Simulation summary

DFT (r2SCAN) run on tetragonal La₁₂ZnAl₃ in P4/mmm, no. 123 finished: mean Bader atomic volume of lanthanum = 29.4 Å^3, mean Bader atomic volume of zinc = 32.3 Å^3, mean Bader atomic volume of aluminum = 36.1 Å^3
DFT (r2SCAN) run on MgCd3SeTe3 in R3m finished: hole effective mass (harmonic mean over directions) = 0.277 m_e